Ge, substitutional aluminum impurity (AlGe), growth conditions giving the lowest defect formation energy / r²SCAN with HSE06 band edges / E_f(q = 0, EF = E_VBM) 0.32 eV / E_f(q = -1, EF = E_VBM) 0.34 eV
Sc4In2O9 [P-3c1], Dy on In's site, in the growth that favours it most / r²SCAN with HSE06 band edges (remark: further charges may be stable) / E_f(q = 0, EF = E_VBM) 0.14 eV
KPO₃ [No. 14], nitrogen atom occupying an oxygen lattice site (NO), 4e site at (0.16, 0.04, 0.14), most favorable growth conditions for the defect / r²SCAN with HSE06 band edges / E_f(q = +1, EF = E_VBM) 1.42 eV / E_f(q = 0, EF = E_VBM) 1.84 eV / E_f(q = -1, EF = E_VBM) 4.67 eV
KAgHfTe₂Se [No. 11], selenium antisite on the tellurium site (SeTe), 2e site at (0.41, 0.25, 0.63), most favorable growth conditions for the defect / r²SCAN+rVV10 with HSE06 band edges / E_f(q = 0, EF = E_VBM) 0.00 eV
LiBaAs [No. 187], iron atom occupying a lithium lattice site (FeLi), growth conditions giving the lowest defect formation energy / r²SCAN+rVV10 with HSE06 band edges / E_f(q = +2, EF = E_VBM) 0.59 eV / E_f(q = +1, EF = E_VBM) 0.04 eV / E_f(q = 0, EF = E_VBM) 1.06 eV / E_f(q = -1, EF = E_VBM) 2.54 eV
AgScS₂ [No. 164], nitrogen atom occupying a sulfur lattice site (NS), growth conditions giving the lowest defect formation energy / r²SCAN with HSE06 band edges / E_f(q = +1, EF = E_VBM) 3.51 eV / E_f(q = 0, EF = E_VBM) 3.35 eV / E_f(q = -1, EF = E_VBM) 3.36 eV
Li₈Nb₂O₉ [No. 2], magnesium atom occupying a lithium lattice site (MgLi), Wyckoff 2i, x = 0.29, y = 0.63, z = 0.05, growth conditions giving the defect its lowest formation energy / r²SCAN with HSE06 band edges (remark: further charges may be stable) / E_f(q = +1, EF = E_VBM) -3.68 eV / E_f(q = 0, EF = E_VBM) 0.44 eV
InSb₂S₄Cl [No. 12], chlorine-site vacancy (VCl), growth conditions giving the lowest defect formation energy / r²SCAN+rVV10 with HSE06 band edges (remark: further charges may be stable) / E_f(q = +1, EF = E_VBM) -0.21 eV / E_f(q = 0, EF = E_VBM) 1.86 eV / E_f(q = -1, EF = E_VBM) 3.72 eV
NASICON-type RbSn₂(PO₄)₃, native tin interstitial (Snᵢ), growth conditions giving the lowest defect formation energy / r²SCAN with HSE06 band edges (remark: further charges may be stable) / E_f(q = +4, EF = E_VBM) -5.74 eV / E_f(q = +3, EF = E_VBM) -4.70 eV / E_f(q = +2, EF = E_VBM) -3.79 eV / E_f(q = +1, EF = E_VBM) 0.38 eV / E_f(q = 0, EF = E_VBM) 3.52 eV
natrotantite (Na₂Ta₄O₁₁), titanium atom occupying a tantalum lattice site (TiTa), 18e site at (0.36, 0, 0.25), most favorable growth conditions for the defect / r²SCAN with HSE06 band edges / E_f(q = -1, EF = E_VBM) 2.86 eV / E_f(q = -2, EF = E_VBM) 7.43 eV
Sb₂S₃ [No. 2], chlorine atom occupying a sulfur lattice site (ClS), Wyckoff 2i, x = 0.06, y = 0.09, z = 0.38, growth conditions giving the defect its lowest formation energy / r²SCAN+rVV10 with HSE06 band edges (remark: further charges may be stable) / E_f(q = +1, EF = E_VBM) -0.43 eV / E_f(q = 0, EF = E_VBM) 1.17 eV / E_f(q = -1, EF = E_VBM) 2.63 eV
rock-salt YN [No. 225], native yttrium interstitial (Yᵢ), growth conditions giving the lowest defect formation energy / r²SCAN with HSE06 band edges (remark: further charges may be stable) / E_f(q = +3, EF = E_VBM) 3.25 eV / E_f(q = +2, EF = E_VBM) 4.34 eV / E_f(q = +1, EF = E_VBM) 5.43 eV / E_f(q = 0, EF = E_VBM) 6.53 eV
CuZn₂InSe₄ [No. 121], zinc antisite on the copper site (ZnCu), growth conditions giving the lowest defect formation energy / r²SCAN with HSE06 band edges / E_f(q = +1, EF = E_VBM) -0.69 eV / E_f(q = 0, EF = E_VBM) 0.73 eV
Sr3ZnPtO6 [R-3c], Li on Zn's site, in the growth that favours it most / r²SCAN with HSE06 band edges (remark: further charges may be stable) / E_f(q = 0, EF = E_VBM) 0.19 eV / E_f(q = -1, EF = E_VBM) 1.05 eV
Ca5Ga6O14 [Cmc21], N on O's site, site 8b at 0.13 0.12 0.38, in the growth that favours it most / r²SCAN with HSE06 band edges (remark: further charges may be stable) / E_f(q = +3, EF = E_VBM) -1.83 eV / E_f(q = +2, EF = E_VBM) -0.99 eV / E_f(q = +1, EF = E_VBM) 0.74 eV / E_f(q = 0, EF = E_VBM) 2.31 eV / E_f(q = -1, EF = E_VBM) 4.88 eV
MgAl₂S₄ [No. 166], aluminum antisite on the sulfur site (AlS), 6c position, (x, y, z) = (0, 0, 0.12), growth chemical potentials minimizing the defect's E_form / r²SCAN+rVV10 with HSE06 band edges / E_f(q = +1, EF = E_VBM) 1.52 eV / E_f(q = -1, EF = E_VBM) 4.91 eV / E_f(q = -2, EF = E_VBM) 7.65 eV / E_f(q = -3, EF = E_VBM) 10.22 eV
ordered PbZr₀.₅Ti₀.₅O₃ [No. 160], copper at an interstitial site (Cuᵢ), growth conditions giving the lowest defect formation energy / r²SCAN with HSE06 band edges (remark: further charges may be stable) / E_f(q = +3, EF = E_VBM) -2.98 eV / E_f(q = +2, EF = E_VBM) -2.11 eV / E_f(q = +1, EF = E_VBM) -0.22 eV / E_f(q = -1, EF = E_VBM) 6.93 eV
BaYCuSe₃ [No. 63], yttrium antisite on the barium site (YBa), growth conditions giving the lowest defect formation energy / r²SCAN+rVV10 with HSE06 band edges (remark: further charges may be stable) / E_f(q = +1, EF = E_VBM) -0.14 eV / E_f(q = 0, EF = E_VBM) 1.60 eV
Pb₂Ti₃O₈ [No. 12], nitrogen atom occupying an oxygen lattice site (NO), Wyckoff 4i, x = 0.09, y = 0, z = 0.4, growth conditions giving the defect its lowest formation energy / r²SCAN+rVV10 with HSE06 band edges (remark: further charges may be stable) / E_f(q = +1, EF = E_VBM) 2.41 eV / E_f(q = -1, EF = E_VBM) 3.27 eV
Ca3Al2N4 [C2/c], Ca on Al's site, in the growth that favours it most / r²SCAN with HSE06 band edges (remark: further charges may be stable) / E_f(q = 0, EF = E_VBM) 2.75 eV / E_f(q = -1, EF = E_VBM) 3.90 eV
CuAuSe₄ [No. 11], oxygen atom occupying a selenium lattice site (OSe), Wyckoff 4f, x = 0.1, y = 0.5, z = 0.31, most favourable chemical potentials for this defect / r²SCAN with HSE06 band edges / E_f(q = 0, EF = E_VBM) 1.23 eV / E_f(q = -1, EF = E_VBM) 2.08 eV / E_f(q = -2, EF = E_VBM) 3.06 eV
Sr₂SiS₄ [No. 11], silicon-site vacancy (VSi), growth conditions giving the lowest defect formation energy / r²SCAN with HSE06 band edges (remark: further charges may be stable; By its imaginary polar vibration the perfect crystal would distort at 0 K, and these numbers are for the undistorted form) / E_f(q = +2, EF = E_VBM) -0.94 eV / E_f(q = +1, EF = E_VBM) 0.53 eV / E_f(q = 0, EF = E_VBM) 1.84 eV / E_f(q = -1, EF = E_VBM) 3.93 eV / E_f(q = -2, EF = E_VBM) 4.86 eV / E_f(q = -3, EF = E_VBM) 7.48 eV
LaHPo [P-6m2], interstitial La, in the growth that favours it most / r²SCAN with HSE06 band edges (remark: further charges may be stable) / E_f(q = +3, EF = E_VBM) 0.22 eV
InGa3N4 [P-43m], In vacancy, in equilibrium with the phases into which the crystal would decompose / r²SCAN with HSE06 band edges / E_f(q = +3, EF = E_VBM) 3.84 eV / E_f(q = +2, EF = E_VBM) 5.12 eV / E_f(q = 0, EF = E_VBM) 5.80 eV / E_f(q = -1, EF = E_VBM) 7.37 eV / E_f(q = -2, EF = E_VBM) 9.41 eV / E_f(q = -3, EF = E_VBM) 11.84 eV
TlTaS₃ [No. 62], tantalum-site vacancy (VTa), growth conditions giving the lowest defect formation energy / r²SCAN with HSE06 band edges (remark: further charges may be stable) / E_f(q = +1, EF = E_VBM) 0.77 eV / E_f(q = 0, EF = E_VBM) 1.39 eV / E_f(q = -1, EF = E_VBM) 1.67 eV / E_f(q = -3, EF = E_VBM) 4.01 eV / E_f(q = -4, EF = E_VBM) 5.59 eV / E_f(q = -5, EF = E_VBM) 5.95 eV
ordered BaSe₀.₈S₀.₂ [No. 71], potassium atom occupying a barium lattice site (KBa), Wyck. 2a, frac. coords. 0 0 0, most defect-favoring growth limit / r²SCAN+rVV10 with HSE06 band edges (remark: further charges may be stable) / E_f(q = +1, EF = E_VBM) 1.82 eV / E_f(q = 0, EF = E_VBM) 0.94 eV / E_f(q = -1, EF = E_VBM) 1.28 eV
Ca₂P₂S₆ [No. 14], chlorine atom occupying a sulfur lattice site (ClS), 4e site at (0.08, 0.19, 0.93), most favorable growth conditions for the defect / r²SCAN with HSE06 band edges (remark: further charges may be stable) / E_f(q = +1, EF = E_VBM) -0.51 eV / E_f(q = 0, EF = E_VBM) 1.42 eV / E_f(q = -1, EF = E_VBM) 3.66 eV
β-Li₃BN₂, oxygen atom occupying a nitrogen lattice site (ON), 4e site at (0.49, 0.2, 0.13), most favorable growth conditions for the defect / r²SCAN with HSE06 band edges / E_f(q = +1, EF = E_VBM) -1.55 eV / E_f(q = 0, EF = E_VBM) 1.81 eV / E_f(q = -1, EF = E_VBM) 5.49 eV
RhSF [P3m1], interstitial Rh, in the growth that favours it most / r²SCAN+rVV10 with HSE06 band edges / E_f(q = +1, EF = E_VBM) 1.00 eV / E_f(q = 0, EF = E_VBM) 2.29 eV / E_f(q = -1, EF = E_VBM) 3.75 eV / E_f(q = -2, EF = E_VBM) 6.02 eV
BaCu₃InS₄ [No. 40], indium-site vacancy (VIn), growth conditions giving the lowest defect formation energy / r²SCAN with HSE06 band edges / E_f(q = -3, EF = E_VBM) 4.03 eV
zinkosite (ZnSO₄), zinc-site vacancy (VZn), growth conditions giving the lowest defect formation energy / r²SCAN with HSE06 band edges (remark: By its imaginary polar vibration the perfect crystal would distort at 0 K, and these numbers are for the undistorted form) / E_f(q = +2, EF = E_VBM) 2.44 eV / E_f(q = -1, EF = E_VBM) 3.84 eV / E_f(q = -2, EF = E_VBM) 5.77 eV
Ag3NbSe2S2 [Cmm2], F on Se's site, in the growth that favours it most / r²SCAN+rVV10 with HSE06 band edges / E_f(q = +1, EF = E_VBM) 1.23 eV / E_f(q = 0, EF = E_VBM) 2.45 eV / E_f(q = -1, EF = E_VBM) 4.10 eV